Within MS1, tetragonal Sr2Ca2SbBiSe in I4mm (on the lattice of Ba2Ca2SbBiSe) is found to have a calculated band gap of 0.97 eV.